Simulation summary

Formula & Space group & Theory & Remark & Result \\
\hline
tetragonal GeHfO₄ & P-4m2, #115 & r2SCAN meta-GGA & - & unit-cell volume (Z = 1) 62.73 Å³ \\
TiCoBe2 & I4/mmm & r2SCAN meta-GGA & - & unit-cell volume 82.88 Å³; number of atoms in the cell 8 \\
tetragonal Co₂CsSe₂ & I4/mmm, #139 & r2SCAN meta-GGA & - & unit-cell volume (10 atoms) 233.7 Å³ \\
monoclinic CdPt₅ & C2/m, #12 & MACE-MPA-0 (machine-learned potential) & - & unit-cell volume (Z = 2) 193.8 Å³ \\
hexagonal HLuTe & P-6m2, #187 & r²SCAN+D3(BJ)-ATM+SOC & - & unit-cell volume 54.13 Å³; number of atoms in the cell 3; volume per atom 18.04 Å³ \\
Sc2PbS4 & R-3m & HSE06+D3(BJ) & - & unit-cell volume (hexagonal axes) 505.1 Å³; number of atoms in the cell 21; volume per atom 24.05 Å³ \\
Zr2Hg & I4/mmm & r2SCAN meta-GGA & - & unit-cell volume (6 atoms) 134.5 Å³ \\
monoclinic Ba₃Gd₂O₇ & C2/m, #12 & r2SCAN meta-GGA & - & unit-cell volume 884.2 Å³; number of formula units Z 4 \\
BaTiO3 & C2/m & HSE06 hybrid DFT & - & unit-cell volume 330.3 Å³; number of formula units Z 4 \\
hexagonal BaLiPt & P6₃/mmc, #194 & GGA-PBE & - & unit-cell volume (Z = 2) 154.6 Å³; volume per atom 25.76 Å³ \\
La4InAgS8 & F-43m & GGA-PBEsol & - & unit-cell volume (56 atoms) 1551 Å³ \\
tetragonal B₂CRh₂Y & I4/mmm, #139 & GGA-PBEsol & - & unit-cell volume (12 atoms) 144.5 Å³; volume per atom 12.04 Å³ \\
monoclinic C₄H₁₄O₈P₂Zn & C2/c, #15 & r²SCAN+rVV10 & - & unit-cell volume 1086 Å³; number of formula units Z 4; volume per atom 9.360 Å³ \\
tetragonal C₄CaCo₄Sr & I422, #97 & r²SCAN+rVV10 & - & unit-cell volume 297.1 Å³; number of atoms in the cell 20; volume per atom 14.85 Å³ \\
PbHfSe3 & P-1 & HSE06 hybrid DFT & doubtful: two programs disagree under PBEsol & unit-cell volume 295.0 Å³; number of formula units Z 2; volume per atom 29.50 Å³ \\
CSnTi₂ MAX phase & - & vdW-DF-cx & - & unit-cell volume 117.0 Å³; number of formula units Z 2 \\
monoclinic Re₂S₆SeTa₂Te & Cm, #8 & r2SCAN meta-GGA & - & unit-cell volume 513.2 Å³; number of atoms in the cell 24 \\
monoclinic Au₄Ba₃Pd₄Pt & P2, #3 & PET-OMat-S (machine-learned potential) & - & unit-cell volume 533.5 Å³; number of formula units Z 2 \\
tetragonal In₅Pt & I4/mcm, #140 & GGA-PBEsol & - & unit-cell volume (24 atoms) 542.8 Å³ \\
rhombohedral AgAlCu₂ & R3m, #160 & PET-OMat-S (machine-learned potential) & - & unit-cell volume (hexagonal axes, 24 atoms) 335.8 Å³ \\
rhombohedral BiK₂O₆Sb & R3, #146 & MACE-MPA-0 (machine-learned potential) & - & unit-cell volume (hexagonal axes, Z = 3) 505.8 Å³ \\
Al3As3N8 & Pm & SevenNet-l3i5 (machine-learned potential) & - & unit-cell volume (Z = 1) 168.8 Å³ \\
rhombohedral Cu₂Mn₃NiO₈ & R-3m, #166 & r2SCAN meta-GGA & - & unit-cell volume (hexagonal axes, Z = 3) 419.2 Å³; volume per atom 9.980 Å³ \\
monoclinic SSeTeZn₃ & Cm, #8 & r2SCAN meta-GGA & - & unit-cell volume 280.9 Å³; number of atoms in the cell 12 \\
rock-salt InN & Fm-3m & DFT-LDA & - & unit-cell volume (Z = 4) 98.77 Å³; volume per atom 12.35 Å³ \\
hexagonal MnO₃Y & P6₃cm, #185 & vdW-DF3-opt2 & - & unit-cell volume (30 atoms) 368.4 Å³ \\
CuFePO4 & Pnma & PBE+U & - & unit-cell volume (28 atoms) 386.4 Å³ \\
trigonal BeLiNbO₃ & P3m1, #156 & r2SCAN meta-GGA & - & unit-cell volume 52.50 Å³; number of atoms in the cell 6; volume per atom 8.750 Å³ \\
cubic AgSnY & F-43m, #216 & rev-vdW-DF2 & - & unit-cell volume (12 atoms) 299.8 Å³; volume per atom 24.98 Å³ \\
trigonal CdO₆Si₂Zn & P3m1, #156 & OFR2 & - & unit-cell volume (10 atoms) 102.9 Å³ \\
rhombohedral AsBr₆CsLi₂ & R-3, #148 & r2SCAN meta-GGA & - & unit-cell volume (hexagonal axes) 1034 Å³; number of formula units Z 3 \\
CuGa3Sb2Se2 & P-4m2 & PBEsol+D3(BJ) & - & unit-cell volume 194.3 Å³; number of formula units Z 1; volume per atom 24.29 Å³ \\